Simulation summary

formula & space group & method & mean plasma frequency [eV] \\
\hline
K$_{2}$MgGa$_{3}$F$_{12}$ & Pn$\bar{3}$m, No. 224 & r2SCAN, from the Fermi surface & 2.43 \\
Hf$_{3}$ZrN & Cm, No. 8 & r2SCAN, from the Fermi surface & 1.44 \\
LaYTe4S2 & Amm2 & r2SCAN+rVV10, from the Fermi surface & 6.62 \\
Hf$_{7}$N$_{8}$ & P$\bar{1}$, No. 2 & r2SCAN, from the Fermi surface & 4.90 \\